{"compound": "CsRbK4Br6", "space_group": "C2/m, no. 12", "method": "HSE12", "theoretical energy band gap [eV]": 5.80}
{"compound": "Ba2ZnZrS5", "space_group": "Cmc2_1, no. 36", "method": "r2SCAN with spin–orbit coupling", "remark": "The undoped crystal's own electrons and holes change the coefficient by 10 μV/K or more up to 10¹⁸ per cm³ at 900 K, and the second set's often at heavier doping and lower temperature too. Those values hang on the gap, and on giving electrons and holes the same relaxation time. r2SCAN usually makes a gap too narrow. HSE06 gives these bands a gap of 1.78 eV", "intrinsic conductivity normalised by the relaxation time τ at 600 K [×10¹⁸ per Ω m s]": 4.7e-05, "intrinsic conductivity normalised by the relaxation time τ at 900 K [×10¹⁸ per Ω m s]": 0.0047}
{"compound": "BaFeN2", "space_group": "Cmce, no. 64", "method": "r2SCAN", "second-order elastic constant C11 [GPa]": 180, "second-order elastic constant C12 [GPa]": 45.6, "second-order elastic constant C13 [GPa]": 44.0, "second-order elastic constant C22 [GPa]": 129, "second-order elastic constant C23 [GPa]": 67.8, "second-order elastic constant C33 [GPa]": 177}
{"compound": "NaCeAgSe3", "space_group": "P2_1/m, no. 11", "method": "r2SCAN+rVV10", "splitting of the top two valence bands [eV]": 0.39}
{"compound": "FrRb2As", "space_group": "Cmcm", "method": "r2SCAN+rVV10", "solar absorptance of an opaque sample [%]": 74, "luminous transmittance T_lum for a 10 nm thin film [%]": 59, "spectral width of the hyperbolic regime [eV]": 0.00, "mean imaginary dielectric constant ε₂ due to interband transitions at wavelengths of 800 to 2500 nm": 4.9}
{"compound": "FePd14Pt", "space_group": "Amm2", "method": "r2SCAN", "plasma energy [eV]": 4.41, "rms electron group velocity at EF [×10⁵ m/s]": 3.19, "resistivity–mean free path product (ρλ) [×10⁻¹⁶ Ω m²]": 10.7, "plasma frequency along the direction where it is lowest [eV]": 3.58, "maximum plasma energy ħω_p [eV]": 4.85, "ρλ product along the best axis [×10⁻¹⁶ Ω m²]": 9.33}
{"compound": "RuAl2", "space_group": "I4/mmm, no. 139", "method": "PBEsol+DMFT", "largest local d moment surviving at long times in the paramagnet [μ_B]": 0.000, "maximum instantaneous local moment of a d shell [μ_B]": 1.383, "quasiparticle mass enhancement factor m*/mb": 1.097}
{"compound": "Tm5As2O10Cl", "space_group": "C2/m, no. 12", "method": "r2SCAN", "remark": "4f levels left out", "convex hull distance ΔE_hull [meV atom⁻¹]": 0.0, "calculated density [g cm⁻³]": 7.99}